r2SCAN predicts that MgPtAl [No. 194] has a relative energy of the half-Heusler phase of 72 meV per atom.

r2SCAN predicts that NaSrP [No. 189] has a relative energy of the half-Heusler phase of 17 meV per atom.